Simulation summary

r²SCAN+rVV10 gives Cl₆LiPa (C2/m, monoclinic) a K/G of 1.64, a longitudinal speed of sound of 2.83 km s⁻¹, a shear wave velocity of 1.64 km s⁻¹, an average elastic wave velocity vm of 1.82 km s⁻¹, a ΘD of 182 K and a minimum lattice thermal conductivity κ_min of 0.38 W/m-K.
DFT (r2SCAN) predicts that Mg₆Sc₅Y (Immm, orthorhombic) (remark: metallic, and in good metals electrons carry most of the heat) has a K/G of 1.59, a longitudinal speed of sound of 5.90 km s⁻¹, a shear wave velocity of 3.45 km s⁻¹, an average elastic wave velocity vm of 3.83 km s⁻¹, a ΘD of 395 K and a minimum lattice thermal conductivity κ_min of 0.86 W/m-K.
DFT (r2SCAN) predicts that Sm2Te4O11 (C2/c) has a K/G of 1.50, a longitudinal speed of sound of 4.14 km s⁻¹, a shear wave velocity of 2.46 km s⁻¹, an average elastic wave velocity vm of 2.73 km s⁻¹, a ΘD of 328 K and a minimum lattice thermal conductivity κ_min of 0.83 W/m-K.
r²SCAN+rVV10 gives CaSnS2 (P21/m) a K/G of 1.60, a longitudinal speed of sound of 4.77 km s⁻¹, a shear wave velocity of 2.78 km s⁻¹, an average elastic wave velocity vm of 3.09 km s⁻¹, a ΘD of 320 K and a minimum lattice thermal conductivity κ_min of 0.70 W/m-K.
r²SCAN+rVV10 gives C₈H₇NO₄S (P1̄, triclinic) a K/G of 2.43, a longitudinal speed of sound of 3.73 km s⁻¹, a shear wave velocity of 1.92 km s⁻¹, an average elastic wave velocity vm of 2.15 km s⁻¹, a ΘD of 299 K and a minimum lattice thermal conductivity κ_min of 0.92 W/m-K.
r²SCAN+rVV10 predicts that C₄H₁₄CuK₂N₆O₈ (P2₁/c, monoclinic) has a K/G of 2.47, a longitudinal speed of sound of 3.95 km s⁻¹, a shear wave velocity of 2.02 km s⁻¹, an average elastic wave velocity vm of 2.27 km s⁻¹, a ΘD of 319 K and a minimum lattice thermal conductivity κ_min of 0.99 W/m-K.
DFT (r2SCAN) gives Al₁₇Fe₄Si₆Yb₅ (P4/mmm, tetragonal) (remark: metallic, and in good metals electrons carry most of the heat) a K/G of 1.32, a longitudinal speed of sound of 5.78 km s⁻¹, a shear wave velocity of 3.55 km s⁻¹, an average elastic wave velocity vm of 3.92 km s⁻¹, a ΘD of 461 K and a minimum lattice thermal conductivity κ_min of 1.1 W/m-K.
DFT (r2SCAN) predicts that scheelite-type HfSiO4 (I41/a) has a K/G of 2.09, a longitudinal speed of sound of 7.39 km s⁻¹, a shear wave velocity of 3.99 km s⁻¹, an average elastic wave velocity vm of 4.46 km s⁻¹, a ΘD of 622 K and a minimum lattice thermal conductivity κ_min of 1.9 W/m-K.
DFT (r2SCAN) predicts that Al₅Co₄Mn (P4/mmm, tetragonal) (remark: metallic, and in good metals electrons carry most of the heat) has a K/G of 1.35, a longitudinal speed of sound of 7.04 km s⁻¹, a shear wave velocity of 4.30 km s⁻¹, an average elastic wave velocity vm of 4.75 km s⁻¹, a ΘD of 622 K and a minimum lattice thermal conductivity κ_min of 1.7 W/m-K.
DFT (r2SCAN) predicts that Pt₆TaV (P4/mmm, tetragonal) (remark: metallic, and in good metals electrons carry most of the heat) has a K/G of 2.28, a longitudinal speed of sound of 4.65 km s⁻¹, a shear wave velocity of 2.45 km s⁻¹, an average elastic wave velocity vm of 2.74 km s⁻¹, a ΘD of 328 K and a minimum lattice thermal conductivity κ_min of 0.86 W/m-K.
DFT (r2SCAN) gives AlIrNiTa (I4̄m2, tetragonal) (remark: metallic, and in good metals electrons carry most of the heat) a K/G of 2.70, a longitudinal speed of sound of 5.12 km s⁻¹, a shear wave velocity of 2.55 km s⁻¹, an average elastic wave velocity vm of 2.86 km s⁻¹, a ΘD of 351 K and a minimum lattice thermal conductivity κ_min of 0.97 W/m-K.
r²SCAN+rVV10 predicts that C12H8Ca2O6 (P21/c) has a K/G of 2.32, a longitudinal speed of sound of 5.49 km s⁻¹, a shear wave velocity of 2.87 km s⁻¹, an average elastic wave velocity vm of 3.22 km s⁻¹, a ΘD of 446 K and a minimum lattice thermal conductivity κ_min of 1.4 W/m-K.
DFT (r2SCAN) gives Cu₂Sn₄TiZr (P4mm, tetragonal) (remark: metallic, and in good metals electrons carry most of the heat) a K/G of 2.36, a longitudinal speed of sound of 4.44 km s⁻¹, a shear wave velocity of 2.31 km s⁻¹, an average elastic wave velocity vm of 2.58 km s⁻¹, a ΘD of 286 K and a minimum lattice thermal conductivity κ_min of 0.70 W/m-K.
DFT (r2SCAN) gives EuKNaO₅Ta (P4/nmm, tetragonal) a K/G of 1.98, a longitudinal speed of sound of 4.85 km s⁻¹, a shear wave velocity of 2.66 km s⁻¹, an average elastic wave velocity vm of 2.97 km s⁻¹, a ΘD of 360 K and a minimum lattice thermal conductivity κ_min of 0.94 W/m-K.
DFT (r2SCAN) predicts that Ca₃N₈WZr₃ (R3̄m, rhombohedral) has a K/G of 1.37, a longitudinal speed of sound of 7.65 km s⁻¹, a shear wave velocity of 4.65 km s⁻¹, an average elastic wave velocity vm of 5.14 km s⁻¹, a ΘD of 641 K and a minimum lattice thermal conductivity κ_min of 1.7 W/m-K.
DFT (r2SCAN) gives HfCo6Ga6 (Immm) (remark: metallic, and in good metals electrons carry most of the heat) a K/G of 1.81, a longitudinal speed of sound of 5.41 km s⁻¹, a shear wave velocity of 3.06 km s⁻¹, an average elastic wave velocity vm of 3.40 km s⁻¹, a ΘD of 428 K and a minimum lattice thermal conductivity κ_min of 1.1 W/m-K.
DFT (r2SCAN) gives Ca5Ge3 (I4/mcm) (remark: metallic, and in good metals electrons carry most of the heat) a K/G of 1.35, a longitudinal speed of sound of 5.09 km s⁻¹, a shear wave velocity of 3.11 km s⁻¹, an average elastic wave velocity vm of 3.43 km s⁻¹, a ΘD of 339 K and a minimum lattice thermal conductivity κ_min of 0.69 W/m-K.
r²SCAN+rVV10 predicts that Sb4Se3 (R-3m) (remark: metallic, and in good metals electrons carry most of the heat) has a K/G of 1.70, a longitudinal speed of sound of 3.24 km s⁻¹, a shear wave velocity of 1.86 km s⁻¹, an average elastic wave velocity vm of 2.07 km s⁻¹, a ΘD of 202 K and a minimum lattice thermal conductivity κ_min of 0.42 W/m-K.
DFT (r2SCAN) gives Ge₂PV₆ (P6̄2m, hexagonal) (remark: metallic, and in good metals electrons carry most of the heat) a K/G of 1.47, a longitudinal speed of sound of 5.99 km s⁻¹, a shear wave velocity of 3.58 km s⁻¹, an average elastic wave velocity vm of 3.96 km s⁻¹, a ΘD of 493 K and a minimum lattice thermal conductivity κ_min of 1.3 W/m-K.
DFT (r2SCAN) gives Ag₄Se₂Te (P1, triclinic) a K/G of 3.99, a longitudinal speed of sound of 2.70 km s⁻¹, a shear wave velocity of 1.17 km s⁻¹, an average elastic wave velocity vm of 1.32 km s⁻¹, a ΘD of 137 K and a minimum lattice thermal conductivity κ_min of 0.34 W/m-K.
DFT (r2SCAN) gives Ag₃Mg₄Pd₂ (P3̄m1, trigonal) (remark: metallic, and in good metals electrons carry most of the heat) a K/G of 3.98, a longitudinal speed of sound of 4.07 km s⁻¹, a shear wave velocity of 1.77 km s⁻¹, an average elastic wave velocity vm of 1.99 km s⁻¹, a ΘD of 231 K and a minimum lattice thermal conductivity κ_min of 0.64 W/m-K.
DFT (r2SCAN) predicts that tin thiohypodiphosphate (Sn₂P₂S₆) (P2₁/c, monoclinic) has a K/G of 1.59, a longitudinal speed of sound of 3.26 km s⁻¹, a shear wave velocity of 1.91 km s⁻¹, an average elastic wave velocity vm of 2.12 km s⁻¹, a ΘD of 218 K and a minimum lattice thermal conductivity κ_min of 0.47 W/m-K.
DFT (r2SCAN) predicts that Fe₃Y (P6₃/mmc, hexagonal) (remark: metallic, and in good metals electrons carry most of the heat) has a K/G of 2.04, a longitudinal speed of sound of 5.21 km s⁻¹, a shear wave velocity of 2.84 km s⁻¹, an average elastic wave velocity vm of 3.16 km s⁻¹, a ΘD of 376 K and a minimum lattice thermal conductivity κ_min of 0.96 W/m-K.
DFT (r2SCAN) gives Mn₂Si₃Ti₃ (Cmcm, orthorhombic) (remark: metallic, and in good metals electrons carry most of the heat) a K/G of 1.52, a longitudinal speed of sound of 6.98 km s⁻¹, a shear wave velocity of 4.13 km s⁻¹, an average elastic wave velocity vm of 4.58 km s⁻¹, a ΘD of 560 K and a minimum lattice thermal conductivity κ_min of 1.4 W/m-K.